orthorhombic MnNbV (space group Amm2) by DFT-r2SCAN → worst-axis ρ0λ 35.1 ×10⁻¹⁶ Ω m²
Zr4SnC2Bi (space group P-6m2) by DFT-r2SCAN → worst-axis ρ0λ 49.3 ×10⁻¹⁶ Ω m²